With HSE06, we obtain for triclinic TaTiW8 intermetallic in No. 2 an average DOS within approximately ±0.4 eV of the Fermi level of 0.406 states/eV per atom, a highest Γ-point phonon frequency of the simulation cell of 320.2 cm-1 and a formation energy referenced to the C2/m phases of TiW4 and TaW4 of 0.296 meV per atom.
With v2-sregTM, we obtain for tetragonal Ir2HgGa intermetallic in No. 131 an average DOS within approximately ±0.4 eV of the Fermi level of 0.461 states/eV per atom.
Calculations on tetragonal hafnium titanium chromium nitride (Hf2TiCrN4) in No. 119 with r2SCAN+rVV10 yield an average DOS within approximately ±0.4 eV of the Fermi level of 0.378 states/eV per atom, a spin polarization near the Fermi level of 24.13 % and a max. atomic spin moment ms of 2.799 μ_B.
Calculations on a neutral calcium vacancy defect (VCa) in orthorhombic ordered Sr0.5Ca0.5Ag in No. 51 (periodic cell with 32 atoms) with LDA yield an average DOS within approximately ±0.4 eV of the Fermi level of 0.534 states/eV per atom.
With TM, we obtain for a silver dopant on a copper site (AgCu) in trigonal Pt7Cu2 intermetallic in No. 162 (site fraction 1/6) an average DOS within approximately ±0.4 eV of the Fermi level of 1.087 states/eV per atom.
With PBEsol, we obtain for tetragonal yttrium iridium aluminum silicide (YIrAl4Si2) in No. 123 an average DOS within approximately ±0.4 eV of the Fermi level of 0.324 states/eV per atom.
With LDA, we obtain for tetragonal SrMgHfPt2 intermetallic in No. 119 an average DOS within approximately ±0.4 eV of the Fermi level of 0.681 states/eV per atom.
Calculations on hcp elemental iron in No. 194 with HSE06 yield an average DOS within approximately ±0.4 eV of the Fermi level of 0.836 states/eV per atom and a highest Γ-point phonon frequency of the simulation cell of 338.9 cm-1.
Calculations on MgNiGaO4 in Imma with r2SCAN+rVV10 yield an average DOS within approximately ±0.4 eV of the Fermi level of 0.135 states/eV per atom, a spin polarization near the Fermi level of 99.45 % and a max. atomic spin moment ms of 0.907 μ_B.
Calculations on orthorhombic copper nickel oxide (CuNiO2) in No. 47 with r2SCAN+rVV10 yield an average DOS within approximately ±0.4 eV of the Fermi level of 0.494 states/eV per atom.
Calculations on Co2Pd5Pt in I4/mmm with optB86b-vdW yield an average DOS within approximately ±0.4 eV of the Fermi level of 1.463 states/eV per atom, a spin polarization near the Fermi level of -56.09 % and a max. atomic spin moment ms of 2.019 μ_B.
Calculations on hexagonal hafnium germanide (Hf5Ge3) in No. 193 with r2SCAN+SOC yield an average DOS within approximately ±0.4 eV of the Fermi level of 0.477 states/eV per atom.
Calculations on a scandium dopant on a cobalt site (ScCo) in delafossite PdCoO2 in No. 166 (site fraction 1/7) with PBEsol yield an average DOS within approximately ±0.4 eV of the Fermi level of 0.358 states/eV per atom.
Calculations on monoclinic indium gallium aluminum antimonide (InGaAlSb3) in No. 8 with MVS yield an average DOS within approximately ±0.4 eV of the Fermi level of 0.400 states/eV per atom.
Calculations on triclinic ordered Ta0.75Nb0.25AsO in No. 1 with r²SCAN yield an average DOS within approximately ±0.4 eV of the Fermi level of 0.336 states/eV per atom.
With LDA, we obtain for Ge2SnTe4 in C2/m an average DOS within approximately ±0.4 eV of the Fermi level of 0.407 states/eV per atom.
Calculations on La substituting for Ba in BaPt2Ga2 in I4/mmm (1 in 5) with HSE06 yield an average DOS within approximately ±0.4 eV of the Fermi level of 0.482 states/eV per atom.
With LDA, we obtain for I substituting for S in La3Se2S in P-3m1 (1 in 4) an average DOS within approximately ±0.4 eV of the Fermi level of 0.640 states/eV per atom.
Calculations on monoclinic lutetium tungsten oxide (LuWO4) in No. 13 (under an applied pressure of 15 GPa) with r²SCAN yield an average DOS within approximately ±0.4 eV of the Fermi level of 0.413 states/eV per atom.
Calculations on a neutral tellurium antisite on the platinum site (TePt) (site 3 of 4) in trigonal TiPt4Se8Te2 in No. 156 (periodic cell with 45 atoms) with r2SCAN+D3(BJ) (remark: doubtful: the average over energy may be far from the value at the Fermi level itself, and can even change the other way) yield an average DOS within approximately ±0.4 eV of the Fermi level of 0.377 states/eV per atom.
Calculations on MnAl12 in Im-3 with LDA yield an average DOS within approximately ±0.4 eV of the Fermi level of 0.297 states/eV per atom.
Calculations on a neutral H interstitial in La5CSe4 in I4 (40-atom cell) with LDA yield an average DOS within approximately ±0.4 eV of the Fermi level of 0.427 states/eV per atom.
With LDA, we obtain for Cr substituting for W in hexagonal WC in P-6m2 (1 in 18) an average DOS within approximately ±0.4 eV of the Fermi level of 0.187 states/eV per atom.
Calculations on Bi substituting for Sb (next to 3 Pt and 1 Sb) in IrPt3Sb8 in R-3 (6.25% Bi) with r²SCAN yield an average DOS within approximately ±0.4 eV of the Fermi level of 0.377 states/eV per atom.
With HSE03, we obtain for a tungsten dopant on a niobium site (WNb) (15-fold site) in rhombohedral Nb6Zn7 intermetallic in No. 166 (site fraction 1/24) an average DOS within approximately ±0.4 eV of the Fermi level of 0.480 states/eV per atom.
Calculations on monoclinic Pt3NiAl2 intermetallic in No. 12 with r2SCAN+SOC yield an average DOS within approximately ±0.4 eV of the Fermi level of 0.392 states/eV per atom.
With LAK, we obtain for Sb substituting for Al in NiAs-type AlP in P63/mmc (1 in 18) an average DOS within approximately ±0.4 eV of the Fermi level of 0.083 states/eV per atom.
With PBEsol, we obtain for tetragonal ordered Mo0.5W0.5 in No. 129 (SL with (m, n) = (2, 2)) an average DOS within approximately ±0.4 eV of the Fermi level of 0.586 states/eV per atom, a G_Hill of 140.1 GPa, a Hill-averaged Young's modulus of 364.0 GPa, a ν (Hill average) of 0.299, an isotropic aggregate VP of 5.713 km s⁻¹ and a polycrystalline shear wave velocity of 3.058 km s⁻¹.
With r²SCAN, we obtain for tetragonal barium gallium germanide (BaGa3Ge) in No. 107 an average DOS within approximately ±0.4 eV of the Fermi level of 0.260 states/eV per atom.
Calculations on NaCd15O16 in Im-3m with mBEEF yield an average DOS within approximately ±0.4 eV of the Fermi level of 0.464 states/eV per atom.
With HSE06, we obtain for a ruthenium dopant on an iron site (RuFe) in tetragonal calcium iridium iron germanide (CaIrFeGe2) in No. 119 (site fraction 1/5) an average DOS within approximately ±0.4 eV of the Fermi level of 0.290 states/eV per atom, a spin polarization near the Fermi level of 13.86 %, a total spin magnetic moment of the cell of 12.51 μ_B and a max. atomic spin moment ms of 3.195 μ_B.
Calculations on orthorhombic MgCu2GeTe4 in No. 38 with r²SCAN yield an average DOS within approximately ±0.4 eV of the Fermi level of 0.367 states/eV per atom and an energy relative to the ordered I-42m structure of 54.59 meV per atom.